Simulation summary

tetragonal barium palladium telluride BaPd2Te2 (I4/mmm, No. 139) by PBE -> density 7.57 g/cm³, energy above competing phases 84 meV/atom, cohesive energy 3.65 eV/atom, states at Fermi level 0.56 per eV per atom
orthorhombic sodium bismuth oxide Na3BiO4 (Cmmm, No. 65) by r²SCAN -> density 5.50 g/cm³, cohesive energy 3.60 eV/atom
monoclinic lanthanum scandium aluminum oxide La2ScAlO6 (P21/c, No. 14) by r²SCAN -> density 6.12 g/cm³, energy above competing phases 17 meV/atom, cohesive energy 6.96 eV/atom
monoclinic Co2Sb5Te (C2/m, No. 12) by r²SCAN -> density 7.47 g/cm³, energy above competing phases 43 meV/atom, cohesive energy 3.16 eV/atom, states at Fermi level 0.29 per eV per atom
hexagonal Lu-Zn-Al compound LuZnAl (P63mc, No. 186) by r²SCAN -> density 7.68 g/cm³, energy above competing phases -8 meV/atom, cohesive energy 3.62 eV/atom, states at Fermi level 0.19 per eV per atom
tetragonal nickel aluminum silicide Ni6AlSi (P4/mmm, No. 123) by r²SCAN -> density 7.92 g/cm³, energy above competing phases -1 meV/atom, cohesive energy 4.95 eV/atom, states at Fermi level 0.66 per eV per atom
orthorhombic lithium lutetium tungsten oxide LiLuW2O8 (Cmm2, No. 35), spin polarization neglected by r²SCAN -> density 7.94 g/cm³, cohesive energy 6.35 eV/atom
orthorhombic Bi3O3ClF2 (Aem2, No. 39) by PBE -> density 7.93 g/cm³, energy above competing phases 8 meV/atom, cohesive energy 3.91 eV/atom
orthorhombic Gd-Ni-Al compound Gd2Ni2Al (Immm, No. 71) by r²SCAN -> density 8.05 g/cm³, energy above competing phases -12 meV/atom, cohesive energy 4.65 eV/atom, states at Fermi level 0.71 per eV per atom
ZnNi3CoO4(PO4) (Cm) by r²SCAN -> density 5.57 g/cm³, energy above competing phases 108 meV/atom, cohesive energy 4.81 eV/atom
monoclinic Ca7NbSi2N9 (P21/m, No. 11) by r²SCAN -> density 3.46 g/cm³, energy above competing phases -33 meV/atom, cohesive energy 5.26 eV/atom
triclinic Nb2Te2I3Cl3 (P-1, No. 2) by r2SCAN+D4 -> density 4.67 g/cm³, energy above competing phases 34 meV/atom
trigonal Ca6Au2N3Cl (P-3m1, No. 164) by r²SCAN -> density 4.99 g/cm³, energy above competing phases 12 meV/atom, cohesive energy 4.13 eV/atom
monoclinic NbMoO5Br (P21, No. 4) by r2SCAN+rVV10 -> density 4.35 g/cm³, cohesive energy 5.79 eV/atom
orthorhombic sodium zinc hydride Na2ZnH4 (Fddd, No. 70) by r²SCAN -> density 2.16 g/cm³, energy above competing phases -26 meV/atom, cohesive energy 2.08 eV/atom
monoclinic potassium vanadium oxide K4V2O7 (C2/m, No. 12) by r2SCAN+U -> density 2.72 g/cm³, energy above competing phases 59 meV/atom
hexagonal K-Au-Pb compound KAuPb (P63/mmc, No. 194) by r²SCAN -> density 8.37 g/cm³, energy above competing phases 151 meV/atom, cohesive energy 2.56 eV/atom, states at Fermi level 0.48 per eV per atom
hexagonal niobium carbide NbC (P-6m2, No. 187) by r²SCAN -> density 7.48 g/cm³, energy above competing phases 438 meV/atom, cohesive energy 7.23 eV/atom, states at Fermi level 0.48 per eV per atom [experimental value: NbC (B1 (rock salt), Fm-3m): density = 7.78 g/cm³; NbC (NaCl type, Fm-3m): cohesive energy = 8.16 eV per atom]
monoclinic Cr3O4(OH)2 (Cm, No. 8) by r²SCAN -> density 4.04 g/cm³, energy above competing phases 55 meV/atom, cohesive energy 4.87 eV/atom
EuReB4 (Cmmm) by r²SCAN -> density 9.88 g/cm³, energy above competing phases -11 meV/atom, cohesive energy 6.22 eV/atom, states at Fermi level 0.38 per eV per atom
MnSb2O6 (P-31m) by PBE -> density 5.78 g/cm³, energy above competing phases 95 meV/atom, cohesive energy 4.45 eV/atom
rhombohedral Li-Ga compound Li8Ga3 (R-3m, No. 166) by PBE -> density 2.53 g/cm³, cohesive energy 2.12 eV/atom, states at Fermi level 0.35 per eV per atom
orthorhombic rubidium lithium yttrium fluoride RbLi2YF6 (Pmma, No. 51) by r²SCAN -> density 3.98 g/cm³, energy above competing phases 87 meV/atom, cohesive energy 4.91 eV/atom
hexagonal tantalum telluride TaTe3 (P63/mcm, No. 193) by r2SCAN+rVV10 -> density 7.84 g/cm³, energy above competing phases 97 meV/atom, cohesive energy 4.21 eV/atom, states at Fermi level 0.33 per eV per atom
orthorhombic copper cadmium iodide CuCd2I5 (Cmcm, No. 63) by r2SCAN+rVV10 -> density 5.51 g/cm³, energy above competing phases 38 meV/atom, cohesive energy 2.30 eV/atom
hexagonal Ac-Cu-Pb compound AcCuPb (P63/mmc, No. 194) by PBEsol -> density 10.17 g/cm³, states at Fermi level 0.18 per eV per atom
monoclinic promethium bismuth oxide Pm4Bi2O9 (C2/m, No. 12) by r²SCAN -> density 7.54 g/cm³, energy above competing phases 32 meV/atom
monoclinic Tl2SeO3 (Cm, No. 8) by r²SCAN -> density 7.03 g/cm³, energy above competing phases 7 meV/atom, cohesive energy 3.43 eV/atom
orthorhombic barium manganese nickel arsenide Ba3Mn2Ni4As6 (Fmmm, No. 69) by r²SCAN -> density 6.37 g/cm³, energy above competing phases 38 meV/atom, cohesive energy 4.02 eV/atom, states at Fermi level 0.45 per eV per atom
Y4Rh4Si7 (Cmme) by r²SCAN -> density 5.92 g/cm³, energy above competing phases 26 meV/atom, cohesive energy 5.77 eV/atom, states at Fermi level 0.39 per eV per atom
tetragonal potassium copper manganese fluoride K2CuMnF6 (P4/m, No. 83) by r2SCAN+U -> density 3.73 g/cm³, energy above competing phases 4 meV/atom, states at Fermi level 0.15 per eV per atom
Si3TeO8 (C2) by r²SCAN -> density 3.07 g/cm³, energy above competing phases 73 meV/atom, cohesive energy 5.71 eV/atom